Simulation summary

Within PET-MAD-S 1.6 (machine-learned potential), Y1 Zn2 Zr1 in #38 is found to have a volume of the conventional unit cell (8 atoms) of 166.5 Å³.

corundum-type Mg4Ta2O9 was studied in r²SCAN, where its volume of the conventional unit cell (30 atoms) equals 322.3 Å³ and its volume per atom equals 10.74 Å³.

Cu1 Ga1 Zn1 in #47 was studied in LDA, where its volume of the conventional unit cell (3 atoms) equals 45.51 Å³.

Within r²SCAN, Al1 F2 H1 O1 in #1 is found to have a volume of the conventional unit cell (20 atoms) of 175.0 Å³ and a volume per atom of 8.750 Å³.

Cu4 Ga1 In3 O8 in #10 was studied in GGA-PBEsol, where its volume of the conventional unit cell equals 207.7 Å³ and its number of formula units Z equals 1.

Hf1 Ni4 Si4 V1 in #65 was studied in r²SCAN (remark: doubtful: a missing or small moment may come from starting with too little spin, or none), where its volume of the conventional unit cell equals 256.2 Å³ and its number of formula units Z equals 2.

Be2Hg4Se5Te in P3m1 was studied in PET-OMAD-S (machine-learned potential), where its volume of the conventional unit cell equals 304.5 Å³, its number of formula units Z equals 1 and its volume per atom equals 25.37 Å³.

CuGaBr4 in I-4 was studied in AM05, where its volume of the conventional unit cell equals 370.8 Å³ and its number of atoms in the cell equals 12.

Within r2SCAN+D3(BJ), Mo2 S1 Se3 in #8 is found to have a volume of the conventional unit cell of 237.2 Å³ and a number of formula units Z of 2.

Within r²SCAN, Li2 Pb1 Pt1 in #216 is found to have a volume of the conventional unit cell (Z = 4) of 269.3 Å³.

Within MACE-MPA-0 (machine-learned potential), Al3 Ga3 Y2 in #47 is found to have a volume of the conventional unit cell of 155.2 Å³ and a number of formula units Z of 1.

Ga4 Hg1 In1 Se8 in #111 was studied in GGA-PBEsol, where its volume of the conventional unit cell equals 360.3 Å³, its number of atoms in the cell equals 14 and its volume per atom equals 25.74 Å³.

Cs3 O4 Sb1 in #11 was studied in r²SCAN, where its volume of the conventional unit cell equals 406.2 Å³, its number of formula units Z equals 2 and its volume per atom equals 25.39 Å³.

Within r²SCAN, Sr4Ca3Au2 in C2/m is found to have a volume of the conventional unit cell of 717.8 Å³, a number of formula units Z of 2 and a volume per atom of 39.88 Å³.

Within SevenNet-l3i5 (machine-learned potential), Ge4 Mg1 O12 Zn3 in #5 is found to have a volume of the conventional unit cell of 492.4 Å³ and a number of atoms in the cell of 40.

Within r2SCAN+rVV10, RbCuWS4 in I-4 is found to have a volume of the conventional unit cell (14 atoms) of 348.3 Å³.

rocksalt zirconium nitride was studied in LDA, where its volume of the conventional unit cell equals 91.78 Å³ and its number of formula units Z equals 4.

Within PET-MAD-S 1.6 (machine-learned potential), Cd1 S1 Se1 Zn1 in #25 is found to have a volume of the conventional unit cell of 95.66 Å³ and a number of formula units Z of 1.

Within GGA-PBEsol, MgAgP in P4/nmm is found to have a volume of the conventional unit cell of 103.8 Å³ and a number of formula units Z of 2.

Within MACE-MPA-0 (machine-learned potential), Ba1 Br2 Sr1 in #166 (remark: doubtful: it relaxed to a cell whose proportions differ from the given one's by over 8%) is found to have a volume of the conventional unit cell (hexagonal axes) of 599.8 Å³ and a number of formula units Z of 3.

Co1 Mn3 N4 in #121 was studied in r²SCAN, where its volume of the conventional unit cell equals 174.2 Å³ and its number of formula units Z equals 2.

Within HSE, Se2 Sm1 Tl1 in #166 is found to have a volume of the conventional unit cell (hexagonal axes) of 364.9 Å³ and a number of atoms in the cell of 12.

Within GGA-PBEsol, ScAgCuIn in F-43m is found to have a volume of the conventional unit cell of 276.3 Å³, a number of atoms in the cell of 16 and a volume per atom of 17.27 Å³.

Within GGA-PBEsol, B8 Cr1 Fe1 in #12 is found to have a volume of the conventional unit cell (20 atoms) of 144.5 Å³.